According to PET-OMat-S (machine-learned potential), Ni4TiGeO8 in F-43m, cubic has a unit cell volume (Z = 4) of 585.7 Å³.
At the DFT-PBEsol level, NaMnGe2O6 in C2/c shows a unit cell volume of 464.4 Å³, a number of formula units Z of 4 and a volume per atom of 11.61 Å³.
At the DFT-r2SCAN level, Pd2Sn3 in P-3m1 shows a volume of the unit cell of 108.0 Å³ and a number of formula units Z of 1.
According to r²SCAN+rVV10, AgSi3As5 in P63mc, hexagonal has a unit cell volume (18 atoms) of 395.5 Å³.
According to PET-OMAD-S (machine-learned potential), TiW4 in P-1, triclinic has a volume of the conventional unit cell of 78.16 Å³ and a number of formula units Z of 1.
At the DFT-HSE06 level, PbCd3S2Te2 in P3m1, trigonal shows a unit cell volume (8 atoms) of 257.7 Å³.
At the DFT-r2SCAN level, SrMn2PtTe6 in C2/m, monoclinic shows a volume of the unit cell of 652.8 Å³ and a number of formula units Z of 2.
At the PET-OMat-S (machine-learned potential) level, Si9Ge3N16 in P1 shows a conventional cell volume (28 atoms) of 312.7 Å³.
According to PET-OMat-S (machine-learned potential), MgZnC in P42/mmc, tetragonal has a unit cell volume of 75.61 Å³ and a number of formula units Z of 2.
According to PBE+D3(BJ), MoSSe in P-6m2, hexagonal has a volume of the conventional unit cell of 110.4 Å³ and a number of atoms in the cell of 6.
At the DFT-r2SCAN level, SrCaPd2H4 in P4/mmm, tetragonal shows a unit cell volume of 102.5 Å³ and a number of formula units Z of 1.
According to SOGGA, Li2CdGeSe3Te in Cm, monoclinic has a cell volume (16 atoms) of 402.1 Å³ and a volume per atom of 25.13 Å³.